DFT results

| Crystal | Symmetry | Functional | Result |
|---|---|---|---|
| orthorhombic ClCs3O | Pnma, #62 | r²SCAN+rVV10 | cell volume V (Z = 4) 665.0 Å³; volume per atom 33.25 Å³ |
| monoclinic potassium sodium iron oxide (KNaFeO3) | C2/c, #15 | r²SCAN+U | cell volume V (Z = 4) 324.2 Å³ |